L10 FeNi (space group P4/mmm); TPSS; magnetic moment: 3.27 μB per formula unit
Mg₅Eu (space group C2/m); hybrid DFT (HSE06) (remark: another spin order may be lower); magnetic moment per formula unit: 7.42 μB
InCu₁₅LiB₁₅S₃₂ (space group P1); B3LYP; magnetic moment per formula unit: 0.00 μB
BaS2O7 (space group P-1); hybrid DFT (HSE06); total spin moment: 0.00 μB/formula unit
In2O3 (space group Pbcn); DFT (r2SCAN); magnetic moment: 0.00 μB per formula unit
MoWB₂ (space group I4₁md); DFT (LDA); total magnetic moment per formula unit: 0.00 μB
Al₃₁MoSb₈As₂₄ (space group Cm); HSEsol (remark: the magnetic order is undecided); magnetic moment: 3.00 μB per formula unit
HfRaSe₃ (space group C2/m); DFT (r2SCAN); net moment: 0.00 μB/formula unit
InZnBa₃ (space group Cmcm); r2SCAN+rVV10; net moment per formula unit: 0.00 μB
alpha-nitrate of potash; DFT (r2SCAN); total spin moment per formula unit: 0.00 μB
Ir₁₂Rh₃Cr (space group P4/mmm); DFT (r2SCAN); total magnetic moment: 0.00 μB/formula unit
MnPt4Fe2Co3 (space group P2/m); rev-vdW-DF2 (remark: another spin order may be lower); total magnetic moment: 15.39 μB per formula unit